## RbTa(PO4)2 in C2/m
DFT (r2SCAN) results
unit-cell volume (Z = 2): 380.4 Å³

## LaRu2BiO6 in R32, #155
PET-OMat-S (machine-learned potential) results
volume of the unit cell (hexagonal axes): 372.8 Å³
number of atoms in the cell: 30

## α-ThSi2-type CaSi2
PET-OMat-S (machine-learned potential) results
unit cell volume: 251.7 Å³
number of formula units Z: 4
volume per atom: 20.97 Å³

## CsBa2La4Al3Ti2Ta2O22 in P4/mmm
DFT (r2SCAN) results
cell volume (36 atoms): 469.1 Å³

## RbLiSnBr6 in P312, #149
DFT (r2SCAN) results
cell volume: 320.1 Å³
number of atoms in the cell: 9

## (NO2)IrF6 in Cmmm, #65
r²SCAN+rVV10 results
unit cell volume: 249.0 Å³
number of atoms in the cell: 20

## LiLa2AsO6 in R-3, #148
hybrid DFT (HSE06) results
cell volume (hexagonal axes, Z = 3): 341.1 Å³
volume per atom: 11.37 Å³

## Cs2Ca2NpO6 in C2/m, #12
DFT (r2SCAN) results
volume of the conventional unit cell: 431.6 Å³
number of formula units Z: 2

## LiBO2 in P2_1, #4
r²SCAN+rVV10 results
cell volume (8 atoms): 72.48 Å³

## PtSb2 in Fm-3m, #225
DFT (PBEsol) results
unit-cell volume: 281.1 Å³
number of atoms in the cell: 12

## Pt in Fm-3m, #225
AM05 results
unit cell volume: 59.64 Å³
number of atoms in the cell: 4

## Ta2Ni2BP in P2_1/m, #11
DFT (PBE) results
cell volume: 144.6 Å³
number of atoms in the cell: 12

## BaSrGe2S6 in P-6m2, #187
MACE-MPA-0 (machine-learned potential) results
cell volume V (10 atoms): 237.0 Å³

## YTaN2O in P2_1/c, #14
MACE-MPA-0 (machine-learned potential) results
unit cell volume (20 atoms): 256.8 Å³

## ScN in P4_2/mnm, #136
hybrid DFT (HSE06) results
unit cell volume (8 atoms): 118.0 Å³

## Ag2CuIn in I-4m2
DFT (PBEsol) results
unit cell volume (8 atoms): 131.2 Å³
volume per atom: 16.40 Å³

## FeIr2 in P-3m1, #164
hybrid DFT (HSE06) results
unit cell volume: 41.04 Å³
number of atoms in the cell: 3

## Lu3ScC2F4 in Cm, #8
PET-MAD-S 1.6+D3(BJ) (machine-learned potential) results
cell volume V (20 atoms): 263.3 Å³

## Li2CeHfSe4 in P2/m, #10
DFT (r2SCAN) results
unit-cell volume: 180.1 Å³
number of atoms in the cell: 8

## WCo2 in Fd-3m, #227
hybrid DFT (HSE06) results
cell volume V: 301.1 Å³
number of atoms in the cell: 24

## Hf3C2As in P63/mmc
DFT (PBEsol) results
cell volume V (12 atoms): 172.1 Å³

## La3AlC in Pm-3m, #221
DFT (r2SCAN) results
unit cell volume: 142.0 Å³
number of formula units Z: 1
volume per atom: 28.40 Å³

## marcasite-type RuAs2
r²SCAN+rVV10 results
volume of the unit cell: 100.3 Å³
number of atoms in the cell: 6
volume per atom: 16.71 Å³

## Sc2GaN3 in I4/mmm, #139
rev-vdW-DF2 results
volume of the conventional unit cell: 131.2 Å³
number of atoms in the cell: 12